We ran Boltzmann equation in PET-MAD, on a structure that the potential relaxed and DFT didn't, with Li's mass set to 8 on LiAgCdSnSe4 (I-4) (temperature: 300, mass of: Li, mass: 8.0) and found that its mean lattice thermal conductivity at 300 K by the Boltzmann equation in a learned potential, with one element's mass changed is 1.42 W/(m K), its lattice thermal conductivity in its best direction at 300 K by the Boltzmann equation in a learned potential, with one element's mass changed is 1.49 W/(m K), its lattice thermal conductivity in its worst direction at 300 K by the Boltzmann equation in a learned potential, with one element's mass changed is 1.28 W/(m K), its ratio of the best direction's lattice thermal conductivity to the worst's at 300 K by the Boltzmann equation in a learned potential, with one element's mass changed is 1.16, its mean lattice thermal conductivity with one isotope of each element at 300 K by the Boltzmann equation in a learned potential, with one element's mass changed is 1.43 W/(m K) and its mean width of the phonons, as a share of their frequency, at 300 K by the Boltzmann equation in a learned potential, with one element's mass changed is 2.92 %.